First-principles data

ScHfAg [Cmcm] was studied in r²SCAN, where its volume equals 20.7 Å³ per atom.